First-principles data

## glaserite-type Cs1.5Na0.5MoO4
r²SCAN results
average second-order on-site IFC of Cs atoms: 39 N/m
average second-order on-site IFC of Na atoms: 28 N/m
average second-order on-site IFC of Mo atoms: 978 N/m
average second-order on-site IFC of O atoms: 237 N/m

## Ta2C (space group Pnma, no. 62)
r²SCAN results
average second-order on-site IFC of Ta atoms: 312 N/m
average second-order on-site IFC of C atoms: 301 N/m

## NiAs-type NiBi (space group P63/mmc, no. 194)
r²SCAN results
average second-order on-site IFC of Ni atoms: 79 N/m
average second-order on-site IFC of Bi atoms: 108 N/m

## Ca3GaAs3 (space group Pnma, no. 62)
r²SCAN results
average second-order on-site IFC of Ca atoms: 73 N/m
average second-order on-site IFC of Ga atoms: 114 N/m
average second-order on-site IFC of As atoms: 101 N/m

## MgInGaSe4 (space group I-4)
r2SCAN+rVV10 results
average second-order on-site IFC of Mg atoms: 97 N/m
average second-order on-site IFC of In atoms: 146 N/m
average second-order on-site IFC of Ga atoms: 159 N/m
average second-order on-site IFC of Se atoms: 123 N/m

## SrMgSi2 (space group Pnma, no. 62)
r²SCAN results
average second-order on-site IFC of Sr atoms: 72 N/m
average second-order on-site IFC of Mg atoms: 79 N/m
average second-order on-site IFC of Si atoms: 115 N/m

## CaY2Ge4O12 (space group Cmme, no. 67)
r²SCAN results
average second-order on-site IFC of Ca atoms: 144 N/m
average second-order on-site IFC of Y atoms: 227 N/m
average second-order on-site IFC of Ge atoms: 569 N/m
average second-order on-site IFC of O atoms: 258 N/m

## La2GaN3 (space group C2/c)
r²SCAN results
average second-order on-site IFC of La atoms: 158 N/m
average second-order on-site IFC of Ga atoms: 277 N/m
average second-order on-site IFC of N atoms: 159 N/m

## K2CaThSe4 (space group P2/m, no. 10)
r2SCAN+rVV10 results
average second-order on-site IFC of K atoms: 36 N/m
average second-order on-site IFC of Ca atoms: 76 N/m
average second-order on-site IFC of Th atoms: 171 N/m
average second-order on-site IFC of Se atoms: 81 N/m

## B1 MgS
r²SCAN results
average second-order on-site IFC of Mg atoms: 78 N/m
average second-order on-site IFC of S atoms: 109 N/m

## GeAsP (space group P21, no. 4)
r2SCAN+rVV10 results
average second-order on-site IFC of Ge atoms: 199 N/m
average second-order on-site IFC of As atoms: 155 N/m
average second-order on-site IFC of P atoms: 166 N/m

## Fe15Ir (space group Pm-3m, no. 221)
r²SCAN results
average second-order on-site IFC of Fe atoms: 168 N/m
average second-order on-site IFC of Ir atoms: 261 N/m

## MgTaNbO6 (space group P21212)
r²SCAN results
average second-order on-site IFC of Mg atoms: 144 N/m
average second-order on-site IFC of Ta atoms: 567 N/m
average second-order on-site IFC of Nb atoms: 540 N/m
average second-order on-site IFC of O atoms: 244 N/m

## Mn2Au (space group I4/mmm, no. 139)
r²SCAN results
average second-order on-site IFC of Mn atoms: 109 N/m
average second-order on-site IFC of Au atoms: 116 N/m

## YCu2Ge2 (space group I4/mmm)
r²SCAN results
average second-order on-site IFC of Y atoms: 95 N/m
average second-order on-site IFC of Cu atoms: 92 N/m
average second-order on-site IFC of Ge atoms: 160 N/m

## ordered Mg2Ge0.5Si0.5 (space group R-3m, no. 166)
r²SCAN results
average second-order on-site IFC of Mg atoms: 74 N/m
average second-order on-site IFC of Ge atoms: 112 N/m
average second-order on-site IFC of Si atoms: 114 N/m